Q: What does r2SCAN+rVV10 give for C13H10F3NO2 (P-1, triclinic)?
A: The E_above_hull is 259 meV atom⁻¹, the cohesive energy of the solid is 5.13 eV per atom and the crystal density is 1.72 g/cm3.

Task: estimate the r2SCAN+rVV10 result for K3Ce2VSe6 (potassium cerium vanadium selenide) (C2/m, monoclinic).
Answer: maximum local spin magnetic moment μ_spin within a sphere 2.42 Bohr magnetons

Q: What does MACE-MPA-0 (machine-learned potential) give for WAuNi2 (I-4m2)?
A: The average volume per atom is 13.7 Å^3/atom.

Q: What does DFT (r2SCAN) give for Y5BiS4 (yttrium bismuth sulfide) (C2/m, monoclinic)?
A: The bismuth electric field gradient (Vzz) is -3.53 ×10²¹ V/m², the asymmetry parameter of the electric field gradient at Bi is 0.84, the absolute value of the nuclear quadrupole coupling constant of bismuth is 36.0 MHz and the highest Bi NQR frequency is 5.64 MHz.

Task: estimate the r2SCAN+SOC result for BHSe (C2/m, monoclinic).
Answer: energy separation of the spin-split valence bands 0.00 meV, k-linear spin-splitting coefficient of the valence band 0.00 eV Å, spin-splitting energy ΔE (CB) 0.00 meV and conduction-band spin-splitting coefficient α 0.00 eV Å

Task: estimate the DFT (r2SCAN) result for intermetallic Fe5Co3 (Pmmm, orthorhombic).
Answer: elastic constant C44 82.1 GPa, elastic constant C55 146 GPa and elastic constant C66 151 GPa

Task: estimate the LAK result for TaMo2O8 (P-3m1).
Answer: reflectivity at 589 nm 5.237 %, refractive index at a wavelength of 589 nm 1.560, Im(ñ) at 589 nm 0.175, refractive index at a wavelength of 193 nm 1.990 and Im(ñ) at 193 nm 1.107

Task: estimate the DFT (r2SCAN) result for Ta3Ru4Sn (Pmmm).
Answer: absorption cross section per particle volume (C_abs/V) for a small sphere immersed in water, 400 to 700 nm 7.4 μm²/μm³ and absorption cross section per particle volume (C_abs/V) for a small sphere immersed in water, 700 to 1350 nm 4.7 μm²/μm³

Task: estimate the r2SCAN+U+rVV10 result for Li2MoBr6 (lithium molybdenum bromide) (R-3, rhombohedral).
Answer: average volume per atom 25.5 Å^3/atom

Task: estimate the the study of doping limits (r2SCAN+rVV10, against HSE06's band edges) result for Mg3MoN4 (magnesium molybdenum nitride) (Pmn21, orthorhombic).
Answer: n-type Fermi-level pinning position below the conduction band edge 0.04 eV, EF − EV at the p-type doping limit 1.07 eV and max(n-type doping limit below CBM, p-type doping limit above VBM) 1.07 eV

Q: What does GAM give for YAg3Ge (yttrium silver germanide) (P4mm, tetragonal)?
A: The formation energy per atom is -0.01 eV per atom.

Task: estimate the r2SCAN+rVV10 result for amorphous Ge25Si11Se64 (remark: a learned potential made the glass).
Answer: volumetric mass density 3.88 g/cm3

Task: estimate the HSE06+BSE result for CsLaZnF6 (cesium lanthanum zinc fluoride) (P312, trigonal) (remark: doubtful).
Answer: EB of the lowest-lying direct exciton 2.087 eV, first bright exciton energy EX 5.383 eV and n at 589 nm including e–h interaction 1.497

Q: What does DFT-PBEsol give for MnTiF6 (Fm-3m) (remark: doubtful: two programs disagree under PBEsol)?
A: The lowest Γ-point phonon frequency excluding acoustic modes (imaginary reported as negative) is -26.69 cm-1.

Task: estimate the DFT (r2SCAN) result for LuMoO4Br (0 0 1) (P-1, triclinic) (O termination above Br and Mo).
Answer: position of filled surface states above the valence band edge 0.20 eV and mean of the two principal surface stresses (tension positive) 0.9 N/m

Task: estimate the DFT (r2SCAN) result for Sc6SnAs2Te3 (C2/m).
Answer: Sc 3d projected DOS at the Fermi level (states/eV per Sc atom) 0.74, Sn 5s projected DOS at the Fermi level (states/eV per Sn atom) 0.004, Sn 5p projected DOS at the Fermi level (states/eV per Sn atom) 0.17, As 4s projected DOS at the Fermi level (states/eV per As atom) 0.003, As 4p projected DOS at the Fermi level (states/eV per As atom) 0.046 and Te 5s projected DOS at the Fermi level (states/eV per Te atom) 0.002

Task: estimate the hybrid DFT (HSE06) result for Pb2MgTeO6 (1 0 0) (Fm-3m, cubic) (half a layer of Pb2O2 termination above MgTeO4, from the bulk band edges).
Answer: surface electron affinity χ 2.67 eV

Q: What does r2SCAN+rVV10 give for Cs3Br2F (Cmcm, orthorhombic)?
A: The average Bader charge of Cs is 0.85 e, the average Bader charge of Br is -0.83 e and the average Bader charge of F is -0.88 e.

Q: What does hybrid DFT (HSE06) give for SrZrP2O8 (C2/m, monoclinic)?
A: The calculated electronic band gap is 5.88 eV.

Q: What does r2SCAN+rVV10 give for c-BN(100) on a Ga2AsP(001) [zincblende (100)] substrate?
A: The shortest nearest-neighbour distance across the interface is 1.75 Å.

Q: What does DFT (r2SCAN) give for intermetallic Sr3Pt7In2 (R-3m, rhombohedral)?
A: The formation energy per atom is -0.83 eV per atom.

Task: estimate the DFT (r2SCAN) result for intermetallic YAu2Zn (Pnma, orthorhombic).
Answer: yttrium electric field gradient (Vzz) 5.42 ×10²¹ V/m², asymmetry parameter of the electric field gradient at Y 0.34, zinc electric field gradient (Vzz) -3.22 ×10²¹ V/m², asymmetry parameter of the electric field gradient at Zn 0.49, absolute value of the nuclear quadrupole coupling constant of zinc 9.49 MHz and highest Zn NQR frequency 2.73 MHz

Q: What does r2SCAN+rVV10 give for Fe(100) on an InTe(100) substrate?
A: The W_sep is 1.67 J/m^2, the shortest nearest-neighbour distance across the interface is 2.62 Å and the interfacial contact potential is -0.438 eV.

Q: What does r2SCAN with HSE06's shift give for Zn0.75In0.25O1.12 glass (remark: a learned potential made the glass)?
A: The refractive index (633 nm) is 2.148.

Q: What does r2SCAN with HSE06's shift give for As–Se glass (50 at.% As and 50 at.% Se) (remark: a learned potential made the glass)?
A: The refractive index (1550 nm) is 3.058.

Q: What does DFT (r2SCAN) give for intermetallic HfFe2Al5 (I4/mmm, tetragonal)?
A: The Hf 5d projected DOS at the Fermi level (states/eV per Hf atom) is 0.56, the Fe 3d projected DOS at the Fermi level (states/eV per Fe atom) is 1.11 and the Al 3p projected DOS at the Fermi level (states/eV per Al atom) is 0.14.

Task: estimate the PET-OMat, harmonic, on a structure that the potential relaxed and DFT didn't result for CuIr2O5 (copper iridium oxide) (Pc, monoclinic).
Answer: minimum optical mode frequency at Γ from a machine-learning force field (MLFF, imaginary modes negative) 12 cm-1, ω_max(Γ) (MLIP, no LO-TO splitting) 717 cm-1, lowest phonon frequency at cell-doubling wavevectors from a machine-learning potential (negative if imaginary) 4 cm-1, frequency of the most unstable phonon mode with a machine-learned interatomic potential (negative, or 0 if all modes are stable) 0 cm-1, maximum phonon frequency (machine-learning potential) 731 cm-1 and ⟨ωph⟩ (ML potential) 378 cm-1

Q: What does DFT (r2SCAN) give for CaZnF4 (P21/c)?
A: The electron occupation of the 3d subshell per zinc atom is 10, the centroid of the occupied Zn 3d PDOS (E_VBM = 0) is -2.79 eV, the electron occupation of the 2p subshell per fluorine atom is 5.8 and the centroid of the occupied F 2p PDOS (E_VBM = 0) is -2.32 eV.

Q: What does r2SCAN with HSE06 band edges give for a native O interstitial (O_i) in Bi2MgO4 (bismuth magnesium oxide) (C2/m, monoclinic) (under the most favorable growth conditions for the defect)?
A: The formation energy with the Fermi level at midgap is 1.76 eV.

Task: estimate the DFT (LDA) result for SrNb2O6 (strontium metaniobate) (P-31m, trigonal).
Answer: formation energy per atom -3.23 eV per atom

Task: estimate the r2SCAN+rVV10 result for In0.66Si0.22Ge0.12O1.67 glass (remark: a learned potential made the glass).
Answer: vibrational specific heat (harmonic, T = 100 K) 0.183 kJ/(kg K), vibrational specific heat (harmonic, T = 150 K) 0.265 kJ/(kg K), vibrational specific heat (harmonic, T = 200 K) 0.328 kJ/(kg K), vibrational specific heat (harmonic, T = 250 K) 0.377 kJ/(kg K), vibrational specific heat (harmonic, T = 300 K) 0.414 kJ/(kg K) and vibrational specific heat (harmonic, T = 400 K) 0.465 kJ/(kg K)

Q: What does DFT (r2SCAN) give for Li8Th3ZrTe12 (lithium thorium zirconium telluride) (C2, monoclinic)?
A: The magnetization M is 0.00 Bohr magnetons per atom.